With r2SCAN with HSE06 band edges, we obtain for an O-site vacancy (VO) in calcium titanate-type MgAl2O4 (site 8f at 0 0.27 0.61, in the growth that favours it most) (remark: further charges may be stable) a defect formation energy at mid-gap of 1.33 eV.
With r²SCAN, we obtain for Zr3RhPt2In2Al in Amm2, no. 38 a bulk modulus B of 148 GPa.
With r²SCAN, we obtain for Li4Cu3Ge2C6 in P321 a volume of 12.9 Å^3/atom.
Calculations on Gd2BiO2 in I4/mmm, no. 139 with PET-OMat-S (machine-learned potential) yield a volume of 21.4 Å^3/atom.
Calculations on Rb3Y(BO3)2 in P-3m1 with r²SCAN yield an O 2p electron count per atom (filled states) of 5.0 and an occupied O 2p band centre relative to the VBM of -2.51 eV.
With LAK, we obtain for cubic CoSe2 a formation enthalpy of -0.25 eV/atom. Measurements on it find a formation enthalpy of -105.5 kJ/mol (298.15 K, selected mean of calorimetric and electrochemical cell values).
With r2SCAN+rVV10, we obtain for In2Te5(I) an effective mass of electrons of 0.32 mₑ.
With HSE06 + spin-orbit coupling, we obtain for holes in body-centered cubic Ag3PO4 a (S²σ/τ)_max at room temperature of 17 ×10¹⁰ W/(m K² s), a (S²σ/τ)_max at T = 600 K of 38 ×10¹⁰ W/(m K² s) and a (S²σ/τ)_max at T = 900 K of 46 ×10¹⁰ W/(m K² s).
Calculations on AgAlSiTe4 in I-4, no. 82 with WC (remark: doubtful: it includes the strain energy of another functional's geometry) yield a formation enthalpy of -0.18 eV/atom.
With r2SCAN+rVV10, we obtain for GdICl2 in C2/m, no. 12 a Gd 5d electron count per atom (filled states) of 1.7, a Gd 4f electron count per atom (filled states) of 7.1, an occupied Gd 4f band centre relative to the VBM of -3.98 eV, an I 5p electron count per atom (filled states) of 5.3, an occupied I 5p band centre relative to the VBM of -0.69 eV and a Cl 3p electron count per atom (filled states) of 5.4.
With r²SCAN, we obtain for Mg2ZnSb2 in P3m1, no. 156 (at 300 K) a κ_L along a in a single 100 nm grain of 1.3 W/m-K, a lattice thermal conductivity κ_L of an individual 100 nm crystallite along the b axis of 1.3 W/m-K and an intragrain lattice thermal conductivity along c for a grain size of 100 nm of 0.79 W/m-K.
Calculations on S on F's site in Cs2HfF6 in P-3m1 with r2SCAN with HSE06 band edges (remark: further charges may be stable) yield an emission FWHM at room temperature for hole capture in charge state -1 of 0.64 eV.
Calculations on Ni4AlSi in Pmc2_1, no. 26 with r²SCAN yield a formation enthalpy of -0.53 eV/atom.
With r2SCAN with HSE06 band edges, we obtain for Fe on Mg's site in MgSeO3 in Pnma a PL FWHM (300 K, electron capture, initial charge +1) of 0.60 eV.
Calculations on La3Ni2Si4 in C2/m, no. 12 with r²SCAN yield a ⟨V_Bader⟩(La) of 22.1 Å3, a ⟨V_Bader⟩(Ni) of 18.1 Å3 and a ⟨V_Bader⟩(Si) of 21.7 Å3.
With r²SCAN, we obtain for Mg2ScCr3S8 in R-3m, no. 166 a Sc NQCC (absolute value) of 5.58 MHz, a highest NQR transition frequency for Sc of 1.20 MHz, a principal EFG component V_zz at the Cr site of 1.25 ×10²¹ V/m², an EFG asymmetry parameter η at the Cr site of 0.25, a Cr NQCC (absolute value) of 4.53 MHz and a highest NQR transition frequency for Cr of 2.29 MHz.
With r2SCAN+rVV10, we obtain for C6H6N2O2 in P2_1/c, no. 14 an E_hull of 158 meV/atom, a cohesive energy per atom of 5.07 eV/atom and a volumetric mass density of 1.65 g/cc.
Calculations on Nb3SiS6 in P6_322, no. 182 with r²SCAN yield an unscreened Drude plasma frequency ħω_p of 2.60 eV, a minimum unscreened plasma energy over polarizations of 1.91 eV, a lowest plasmon frequency of 21.47 eV, a percentage of solar radiation absorbed by an opaque slab of 62 %, a visible light transmittance of a 10 nm film of 25 % and a hyperbolic bandwidth of 0.00 eV.
With r²SCAN, we obtain for wurtzite CdSe in P6_3mc, no. 186 (at 0.5 GPa) a lattice parameter along the a axis of 4.329 Å, a unit-cell edge length c of 7.063 Å, a volumetric mass density of 5.544 g/cc, an average nearest-neighbor distance of 2.649 Å, a shortest Se–neighbor distance in the first coordination shell of 2.649 Å and a longest Se–neighbour distance in the first coordination sphere of 2.654 Å. When CdSe (P63mc) at ambient pressure is measured, the density is 5.74 g/cm³ (300 K). When CdSe (wurtzite, P63mc) at ambient pressure is measured, a = 4.3, c = 7.002 Å.
With r²SCAN, we obtain for Ti2VIn in P4/mmm, no. 123 a highest magnetic moment on any atom of 1.53 Bohr magnetons, a μ_0M_s of 0.00 T, an absolute DOS spin polarization at E_F of 0.00 % and an energy by which FM order is favored over the best competing order of -21 meV per magnetic atom.
With HSE06, we obtain for the (110) surface of Pt2ZnSi2 in C2/m (16.5 Å film) a computed band gap of 0.00 eV.
With r²SCAN, we obtain for antiperovskite Mn4N in Pm-3m, no. 221 an imaginary part of the dielectric constant due to interband transitions at 3 eV of 14 and an imaginary part of the dielectric constant due to interband transitions at 5 eV of 8.0.
With r2SCAN + spin-orbit coupling, we obtain for BaCuSb in P6_3/mmc, no. 194 (remark: The undoped crystal's own electrons and holes change the coefficient by 10 μV/K or more up to 10²⁰ per cm³ at 300 K, up to 10²⁰ at 600 K and up to 10²⁰ at 900 K, and the second set's often at heavier doping and lower temperature too. Those values, of which some even have their sign reversed, hang on the overlap, and on giving electrons and holes the same relaxation time. r2SCAN can close a real gap. HSE06 gives these bands no gap) an undoped Seebeck coefficient at room temperature of -16 μV K⁻¹, an undoped Seebeck coefficient at 600 K of -6 μV K⁻¹ and an undoped Seebeck coefficient at 900 K of 3 μV K⁻¹.
With r²SCAN, we obtain for Zr2NbIn in P4/mmm a ρλ figure of merit along the worst transport axis of 17.4 ×10⁻¹⁶ Ω m².
With r²SCAN, we obtain for HfNbGa2 in Amm2, no. 38 an elastic modulus c44 of 75.9 GPa, an elastic modulus c55 of 65.4 GPa and an elastic modulus c66 of 153 GPa.
With HSE06 + spin-orbit coupling, we obtain for Ba4Sn2O in P2_1/m, no. 11 an undoped Seebeck coefficient at room temperature of -16 μV K⁻¹, an undoped Seebeck coefficient at 600 K of -24 μV K⁻¹ and an undoped Seebeck coefficient at 900 K of -23 μV K⁻¹.
With r²SCAN, we obtain for V2GaC MAX phase a mean linear CTE at room temperature of 7.5 ×10⁻⁶ K⁻¹, a mean coefficient of linear thermal expansion from 300 to 1000 K of 8.7 ×10⁻⁶ K⁻¹, a coefficient of thermal expansion at room temperature in the full quasiharmonic approximation of 7.7 ×10⁻⁶ K⁻¹, an electronic contribution to the CTE of 0.1 ×10⁻⁶ K⁻¹, a Gruneisen constant at room temperature of 1.48 and a thermal pressure coefficient at room temperature of 4.1 MPa/K.
With WC, we obtain for SrLuCuSe2S in Cmc2_1, no. 36 (remark: doubtful: it includes the strain energy of another functional's geometry) a formation enthalpy of -1.66 eV/atom.
With r²SCAN, we obtain for PbNiIO6 in P312 an ab-plane hole mass of 1.9 mₑ and a hole mass parallel to the c-axis of 1.4 mₑ.
Calculations on NaAlSn2O6 in R3, no. 146 with PBEsol yield a volume of 11.3 Å^3/atom.
With r²SCAN, we obtain for BaSn2F6 in C2/c a bulk modulus B of 26 GPa.
Calculations on Ca2Sn3O8 in P6_3mc, no. 186 with r²SCAN yield a formation enthalpy of -2.27 eV/atom.